1. Mg2Zn3 in R-3m: PET-OMat-S (machine-learned potential) E_f 0.00 eV atom⁻¹
2. Al₃Cm₃Si₃O₁₂N₂ in C2: DFT-r2SCAN E_f -3.06 eV atom⁻¹
3. CaBaAsF in P4/nmm: r²SCAN+rVV10 E_f -2.40 eV atom⁻¹
4. Fe₂CdAsO₄ in C2/c: r²SCAN+U E_f -1.07 eV atom⁻¹
5. In₄Si₃GeO₁₄ in P1: DFT-r2SCAN (remark: doubtful: the cell isn't fully relaxed) E_f -2.34 eV atom⁻¹
6. Ti2Nb5 in I4/mmm: DFT-r2SCAN E_f 0.03 eV atom⁻¹
7. AlCa₂NaS₄ in I4̄2m: DFT (LDA) (remark: doubtful: it includes the strain energy of another functional's geometry) E_f -1.64 eV atom⁻¹
8. Rb₂HAsO₄·2H₂O in P2₁/c: DFT-r2SCAN E_f -1.43 eV atom⁻¹
9. Ga₆PdRh₅ in Immm: DFT-r2SCAN E_f -0.68 eV atom⁻¹
10. Tl2PbNiF6 in Pmmn: r²SCAN+U E_f -2.21 eV atom⁻¹
11. La2CCl2 in P-3m1: HSE06+D3(BJ) E_f -1.60 eV atom⁻¹
12. CrVTi₁₀ in P6̄2m, 1/1 superlattice: DFT-r2SCAN E_f 0.09 eV atom⁻¹
13. CuBaBSe₃ in C2/m: r²SCAN+rVV10 E_f -0.88 eV atom⁻¹
14. LiPtGa2 in Fm-3m: DFT-r2SCAN E_f -0.65 eV atom⁻¹
15. InAl2GaN3As in Pm: DFT-PBEsol E_f -0.58 eV atom⁻¹
16. SiGe₉ in I4̄m2: vdW-DF-cx E_f 0.01 eV atom⁻¹
17. MnRu2Ga3 in P4/nmm: DFT-r2SCAN E_f -0.33 eV atom⁻¹
18. In4GaP3As2 in R3m: N12 E_f -0.18 eV atom⁻¹
19. Rh₂FeBa₄O₉ in P321: r²SCAN+U E_f -2.24 eV atom⁻¹
20. MgMnRhPt in F-43m: DFT-r2SCAN E_f -0.66 eV atom⁻¹
21. ZrV4S8 in P63/mmc: DFT-r2SCAN E_f -1.26 eV atom⁻¹
22. UCrS₄ in P2/m: r²SCAN+rVV10 E_f -1.29 eV atom⁻¹
23. Pb3Sn2CdTe6 in C2/m: AM05 (remark: doubtful: it includes the strain energy of another functional's geometry) E_f -0.32 eV atom⁻¹
24. Sn₈Ag₂Ir in P1̄: DFT-r2SCAN E_f 0.05 eV atom⁻¹
25. AuPd₃Ni₂ in Cmmm: DFT-PBEsol E_f 0.04 eV atom⁻¹
26. Ru2SO6 in P212121: r²SCAN+rVV10 E_f -1.16 eV atom⁻¹
27. K2CdTiO4 in I-4: MACE-MPA-0+D3(BJ) (machine-learned potential) E_f -2.23 eV atom⁻¹
28. Bi₄Zn₂Sr₂CaBa in Cm: PET-OMat-S+D3(BJ) (machine-learned potential) E_f -0.66 eV atom⁻¹
29. Rb2Pa2Te5 in Cmce: r²SCAN+rVV10 E_f -1.20 eV atom⁻¹
30. W₃NbS₃Se₅ in P3m1: rev-vdW-DF2 E_f -0.77 eV atom⁻¹
31. Hf2TaCo in P4/mmm: DFT-r2SCAN E_f -0.13 eV atom⁻¹
32. GdHf₁₆TaC₉N₃₆ in P3: DFT-r2SCAN E_f -1.26 eV atom⁻¹